Simulation summary

We ran GGA-PBEsol on AlGaTeSe₄ [I4̄, tetragonal] and found that its conventional cell volume is 352.0 Å³ and its number of atoms in the cell is 14.
When LaRu3SiGe [P63/mmc] is calculated with GGA-PBEsol, the conventional cell volume (Z = 2) is 201.3 Å³.